r²SCAN+rVV10 predicts that C₁₁H₁₂Cl₂N₂OS (P-1, No. 2) has an energy above hull of 251 meV/atom, a cohesive energy of 4.69 eV/atom and a density of 1.56 g/cm³.

r²SCAN predicts that Ir3In2S2 (R-3m) has a reflectance (450 nm) of 39 %, a reflectance (550 nm) of 49 %, a reflectance (633 nm) of 51 % and a reflectance (650 nm) of 51 %.

RPA@r²SCAN predicts that TiNbMoP₃ (R3, No. 146) has an energy of formation of -1.0 eV/atom.

r²SCAN predicts that BaSnTeO₆ (P312, No. 149) has a theoretical band gap of 3.5 eV.

r²SCAN predicts that Pd₁₃Ge₂ (P-1, No. 2) has a volume of 15 Å³/atom.

r²SCAN+rVV10 predicts that C₁₀H₈Au₂Br₆N₂ (C2/c, No. 15) has an electrons per atom (filled shells, N 2p) of 3.4, a band centre from the valence band top (filled shells, N 2p) of -5.49 eV, an electrons per atom (filled shells, H 1s) of 0.7, a band centre from the valence band top (filled shells, H 1s) of -5.96 eV, an electrons per atom (filled shells, Au 5d) of 9.1 and a band centre from the valence band top (filled shells, Au 5d) of -3.94 eV.

r²SCAN gives FeCo₁₄Ir (Amm2, No. 38) an electrons per atom (filled shells, Fe 3d) of 6.7, a band centre from the Fermi level (filled shells, Fe 3d) of -3.11 eV, an electrons per atom (filled shells, Co 3d) of 7.8, a band centre from the Fermi level (filled shells, Co 3d) of -2.74 eV, an electrons per atom (filled shells, Ir 5d) of 8.1 and a band centre from the Fermi level (filled shells, Ir 5d) of -3.74 eV.

r²SCAN predicts that Ga₂TaO₃ (Pm, No. 6) has a density of 6.89 g/cm³, an energy above competing phases of 92 meV/atom, a cohesive energy of 5.70 eV/atom and a states at Fermi level of 0.12 per eV per atom.